Within TPSS, trigonal SnGe<sub>2</sub>O<sub>6</sub> (P-31m, No. 162) (remark: doubtful) is found to have a hole eff. mass (directional harmonic avg.) of 2.034 m₀.

Within DFT-r2SCAN, a configurationally random alloy of Sr<sub>0.257</sub>Ba<sub>0.743</sub>O<sub>2</sub> (I4/mmm, No. 139) is found to have a formation energy of -2.08 eV per atom.

triclinic C<sub>15</sub>H<sub>18</sub>N<sub>2</sub>O<sub>3</sub> (P-1, No. 2) was studied in r2SCAN+rVV10, where its effective electron mass at 4° to the [1−10] direction equals 4.0 m₀ and its electron effective mass along a direction 4° from [001] equals 29 m₀.

Within r2SCAN shifted to the HSE06 gap + spin-orbit coupling, trigonal NaTl(BF<sub>4</sub>)<sub>2</sub> (P-3, No. 147) is found to have a threshold energy for direct absorption of 1 per micrometer of 7.10 eV, a calculated optical absorption onset relative to E<sub>g</sub> of 0.07 eV, a threshold energy for direct absorption of 10 per micrometer of 7.10 eV, an α<sub>dir</sub>(589 nm) of 0.00 per μm and an ideal solar cell efficiency for a 0.5 μm thick absorber with direct absorption only of 0.0 %.

Zr5Pt (Cmmm) was studied in DFT-r2SCAN, where its bulk modulus B<sub>0</sub> equals 112 GPa.

orthorhombic HgC<sub>4</sub>N<sub>2</sub>H<sub>4</sub>Br<sub>2</sub> (Imma, No. 74) was studied in r2SCAN+rVV10, where its average Bader volume of Hg equals 20.1 Å³, its average Bader volume of C equals 10.8 Å³, its average Bader volume of N equals 12.5 Å³, its average Bader volume of H equals 5.7 Å³ and its average Bader volume of Br equals 35.6 Å³.

rhombohedral cesium lithium aluminum fluoride Cs<sub>2</sub>LiAl<sub>3</sub>F<sub>12</sub> (R-3m, No. 166) was studied in DFT-HSE06, where its high-frequency dielectric constant equals 2.04, its index of refraction (n) equals 1.43, its refractive index anisotropy (Δn) equals 0.004, its reflectivity below the band gap equals 0.031 and its electronic contribution to the polarizability equals 15.1 Å³ per formula unit.

orthorhombic calcium hafnium nitride CaHf<sub>2</sub>N<sub>3</sub> (Fddd, No. 70) was studied in DFT-r2SCAN, where its crystal density equals 9.86 g/cm³, its energy relative to the most stable decomposition products equals 17 meV per atom, its E<sub>coh</sub> per atom equals 6.71 eV per atom and its electronic density of states at the Fermi level N(E<sub>F</sub>) equals 0.18 per eV per atom.

SrScF5 (Immm) was studied in DFT-r2SCAN, where its calculated E<sub>gap</sub> equals 7.26 eV.

Within HSE06 + spin-orbit coupling, electrons in the conduction band of chalcopyrite silver indium sulfide is found to have a Seebeck coefficient at room temperature and a carrier concentration of 1e+18 cm⁻³ of -266 μV/K, a Seebeck coefficient at room temperature and a carrier concentration of 1e+19 cm⁻³ of -102 μV/K and a Seebeck coefficient at room temperature and a carrier concentration of 1e+20 cm⁻³ of -28 μV/K.

rhombohedral mercury zinc telluride Hg<sub>3</sub>ZnTe<sub>4</sub> (R3m, No. 160) was studied in Stillinger-Weber (force field) (remark: without LO-TO splitting), where its highest-frequency Γ mode without LO–TO splitting equals 262 1/cm.

Within DFT-PBEsol, tetragonal Rb<sub>2</sub>CdGeTe<sub>4</sub> (I-42m, No. 121) is found to have an average volume per atom of 34.1 Å³ per atom.

Within TM, tetragonal barium silver copper antimonide BaAgCuSb<sub>2</sub>(100) (P4/nmm, No. 129) (4.7 Å slab) is found to have a density of states within about 0.2 eV of the Fermi energy of 0.465 states/eV per atom.

monoclinic Sm(OH)<sub>2</sub>Br (P2<sub>1</sub>/m, No. 11) was studied in HSE06+D3, where its formation energy equals -2.17 eV per atom.

Within r2SCAN+rVV10 with HSE06 band edges, Si on Se's site in SiSe2 (I4/mcm) (in the growth that favours it most) (remark: further charges may be stable) is found to have an E<sub>f</sub>(q = 0, E<sub>F</sub> = E<sub>VBM</sub>) of 2.55 eV, an E<sub>f</sub>(q = -1, E<sub>F</sub> = E<sub>VBM</sub>) of 4.13 eV and an E<sub>f</sub>(q = -2, E<sub>F</sub> = E<sub>VBM</sub>) of 7.42 eV.

orthorhombic palladium platinum gallium antimonide Pd<sub>2</sub>Pt<sub>7</sub>GaSb<sub>2</sub> (Cmmm, No. 65) was studied in DFT-r2SCAN, where its size of the Ga NMR quadrupolar coupling C<sub>Q</sub> equals 5.47 MHz, its position of the highest-frequency peak in the gallium NQR spectrum equals 2.75 MHz, its principal component of the electric field gradient at the antimony site equals 6.15 ×10²¹ V/m², its η<sub>Q</sub>(Sb) equals 0.26, its size of the Sb NMR quadrupolar coupling C<sub>Q</sub> equals 80.8 MHz and its position of the highest-frequency peak in the antimony NQR spectrum equals 23.9 MHz.

Within r2SCAN with HSE06 band edges, the Pb<sub>Bi</sub> defect in epsilon-bismuth oxide (defect formation energy minimized over growth conditions) (remark: further charges may be stable) is found to have an E<sub>f</sub>(q = +1, E<sub>F</sub> = E<sub>VBM</sub>) of 0.33 eV and an E<sub>f</sub>(q = -1, E<sub>F</sub> = E<sub>VBM</sub>) of 2.04 eV.

Within DFT-r2SCAN, rhombohedral LiCo<sub>2</sub>IO<sub>6</sub> (R3, No. 146) (-0.75% (10-10) biaxial strain) is found to have a ΔE vs. the undeformed cell of 1.062 meV per atom and an average in-plane stress (tensile positive) of -1.891 GPa.

Within rev-vdW-DF2, La4Pt2Zn3Ag3 (Fmm2) (remark: doubtful: it includes the strain energy of another functional's geometry) is found to have a formation energy of -0.61 eV per atom.

orthorhombic Y-Sc-Ni compound YSc<sub>2</sub>Ni (Pnma, No. 62) was studied in DFT-r2SCAN, where its maximum ρλ over the transport axes equals 57.1 ×10⁻¹⁶ Ω m² and its spin polarization of the current equals -5 %.

TlCeMo2O8 (P-3m1) was studied in r2SCAN+U, where its Tl 6s electron count per atom (filled states) equals 1.9, its Tl 6s-band center vs. VBM (occupied states) equals -4.82 eV, its Tl 6p electron count per atom (filled states) equals 0.4, its Tl 6p-band center vs. VBM (occupied states) equals -5.18 eV, its Ce 5d electron count per atom (filled states) equals 1.0 and its Ce 5d-band center vs. VBM (occupied states) equals -5.54 eV.

Free holes in triclinic silver ditungstate (P-1, No. 2) was studied in HSE06 + spin-orbit coupling, where its Seebeck coefficient at 600 K and a carrier concentration of 1e+18 cm⁻³ equals 726 μV/K, its Seebeck coefficient at 600 K and a carrier concentration of 1e+19 cm⁻³ equals 528 μV/K, its Seebeck coefficient at 600 K and a carrier concentration of 1e+20 cm⁻³ equals 330 μV/K and its Seebeck coefficient at 600 K and a carrier concentration of 1e+21 cm⁻³ equals 133 μV/K.

orthorhombic La-Co-Pd compound LaCo<sub>3</sub>Pd<sub>2</sub> (Cmmm, No. 65) (uniaxial strain ε = -2% along [010]) was studied in DFT-r2SCAN, where its lowest zone-center optical phonon frequency (negative if imaginary) equals 72.91 1/cm.

Within MACE-MPA-0 (machine-learned potential), MgY2Zn (P4/mmm) is found to have a G<sub>Hill</sub> of 25.02 GPa, a Young's modulus (Voigt–Reuss–Hill average) of 63.51 GPa, an elastic constant C<sub>11</sub> of 71.67 GPa, an elastic constant C<sub>12</sub> of 33.41 GPa, an elastic constant C<sub>13</sub> of 38.50 GPa and an elastic constant C<sub>33</sub> of 52.15 GPa.

orthorhombic strontium calcium silicide Sr<sub>2</sub>CaSi<sub>2</sub> (Immm, No. 71) was studied in DFT-r2SCAN, where its 450 nm reflectance equals 45 %, its 550 nm reflectance equals 50 %, its 633 nm reflectance equals 48 % and its 650 nm reflectance equals 47 %.

Within DFT-r2SCAN, tetragonal Ba-Cu-Zn-Ga compound Ba<sub>2</sub>CuZn<sub>4</sub>Ga<sub>3</sub> (P-4m2, No. 115) is found to have a Re ε<sub>r</sub> at 633 nm wavelength of -5.4 and an Im(ε) at 633 nm of 18.

Within r2SCAN+rVV10, C6H4Ag2N8 (Pna21) is found to have a shear modulus of 8.0 GPa, a modulus of elasticity of 21.8 GPa, a ν of 0.37, a crystal density of 3.06 g/cm³, a bulk modulus of elasticity of 22.7 GPa and a universal anisotropy index (5G_V/G<sub>R</sub> + K<sub>V</sub>/K<sub>R</sub> − 6) of 5.2.

the interface of β-Al<sub>0.25</sub>In<sub>0.25</sub>Ga<sub>1.5</sub>O<sub>3</sub> with β-AlGaO<sub>3</sub> grown on β-Ga<sub>2</sub>O<sub>3</sub>(010) was studied in a dielectric-dependent hybrid + spin-orbit coupling (remark: this method failed a lab check: barrier for holes), where its valence band offset of the first layer with respect to the second layer equals -0.003 eV.

Free holes in lithium niobate-type magnesium titanate was studied in HSE06 + spin-orbit coupling, where its max. power factor/τ (T = 300 K) equals 15 ×10¹⁰ W/(m K² s), its max. power factor/τ (T = 600 K) equals 34 ×10¹⁰ W/(m K² s) and its max. power factor/τ (T = 900 K) equals 40 ×10¹⁰ W/(m K² s).

Within r2SCAN+U, rhombohedral magnesium manganese aluminum oxide MgMnAl<sub>2</sub>O<sub>6</sub> (R3, No. 146) is found to have a calculated smallest direct gap of 2.61 eV.

Ta3Mo5 (Fmmm) was studied in r2SCAN+SOC, where its calculated E<sub>gap</sub> equals 0.00 eV.

cubic LiF (100) on orthorhombic ZnCl<sub>2</sub> (010) was studied in r2SCAN+rVV10, where its ideal work of separation (W<sub>sep</sub>) equals 0.328 J m-2, its shortest nearest-neighbor distance across the interface equals 2.04 Å and its dipole potential step across the interface equals -1.97 eV.